AgBa2Mg (Cmcm) was studied in DFT-r2SCAN, where its stiffness coefficient c44 equals 10.6 GPa, its stiffness coefficient c55 equals -0.1 GPa and its stiffness coefficient c66 equals 6.1 GPa.

Within r2SCAN+rVV10, Al2Ba2S5 (C2/c) is found to have a stiffness coefficient c46 of 4.4 GPa.